Computed values

BeTe (#164) was studied in r2SCAN meta-GGA, where its cell volume (Z = 2) equals 98.76 Å³.
LaAuAs (#194) was studied in SevenNet-l3i5 (machine-learned potential) (remark: doubtful: it relaxed to a cell whose proportions differ from the given one's by over 8%), where its cell volume equals 143.9 Å³, its number of formula units Z equals 2 and its volume per atom equals 23.99 Å³.
LiZrRhPb (#216) was studied in MS2, where its cell volume equals 274.0 Å³ and its number of formula units Z equals 4.
Within r2SCAN meta-GGA, In₂Ga₂As₃Bi (#156) is found to have a cell volume of 222.9 Å³ and a number of formula units Z of 1.
Within r2SCAN meta-GGA, Sc₂Ti₃Si₄ (#92) is found to have a cell volume (Z = 4) of 591.1 Å³ and a volume per atom of 16.42 Å³.
Within EAM (force field), PtAgCu₂ (#12) is found to have a cell volume (Z = 2) of 109.2 Å³.
Within SCAN, Ta3GeSn2 (P3m1) is found to have a cell volume of 133.6 Å³ and a number of formula units Z of 1.
Within DFT (PBEsol), MoNi₂Si₃ (#160) (remark: doubtful: it relaxed to a cell whose proportions differ from the given one's by over 8%) is found to have a cell volume (hexagonal axes) of 243.5 Å³ and a number of formula units Z of 3.
Within r2SCAN meta-GGA, Mo₂P (#38) is found to have a cell volume of 89.04 Å³ and a number of atoms in the cell of 6.
Sn₃SeTe₂ (#139) was studied in DFT (PBEsol), where its cell volume equals 354.9 Å³, its number of atoms in the cell equals 12 and its volume per atom equals 29.57 Å³.
BiSbBr₄Cl₂ (#5) was studied in optB86b-vdW, where its cell volume (Z = 2) equals 533.1 Å³.
Sr₃Ga₃Ge₂TaO₁₄ (#150) was studied in r2SCAN meta-GGA, where its cell volume (23 atoms) equals 313.3 Å³ and its volume per atom equals 13.62 Å³.
SrLaNb2O6 (I-42m) was studied in DFT (PBEsol), where its cell volume equals 258.2 Å³ and its number of atoms in the cell equals 20.
Li₄MgGa (#191) was studied in r2SCAN meta-GGA, where its cell volume (6 atoms) equals 102.5 Å³.
CsTe₃I (#5) was studied in r2SCAN meta-GGA, where its cell volume equals 6621 Å³ and its number of formula units Z equals 32.
Within r2SCAN meta-GGA, YCuSe2 (Pnma) is found to have a cell volume (16 atoms) of 375.5 Å³.